At the PBEsol level, hexagonal LiCuS in P$\bar{6}$m2, no. 187 shows a volume of the conventional unit cell of 45.59 Å³ and a number of formula units Z of 1.